First-principles data

Formula  Space group  Theory  P type limit above valence band [eV]  N type limit below conduction band [eV]
orthorhombic dicalcium aluminate  Fmmm  r2SCAN with HSE06 band edges  0.49  0.24